According to rSCAN, Mg2RuGa in P63/mmc, no. 194 has a density of states N(E) averaged over approximately E_F ± 0.2 eV of 0.476 states/eV per atom.

At the r2SCAN+rVV10 with HSE06 band edges level, P63mc AlN(10-10) on Immm Li2PdO2(011) shows a barrier height for holes going from AlN to Li2PdO2 of 0.933 eV and a barrier height for electrons going from Li2PdO2 to AlN of 3.33 eV.

At the HSE06 hybrid DFT level, Mo4Rh8Co3Ir in Cm, no. 8 shows a calculated bandgap of 0.00 eV.

According to r2SCAN meta-GGA, Ac2BiIrO8 in P-1 (at 600 K) has a heat-carrier mean free path (median) of 21 nm, a median velocity of the phonons responsible for heat conduction of 2.2 km s⁻¹ and a median phonon scattering time for heat-carrying modes of 8.4 ps.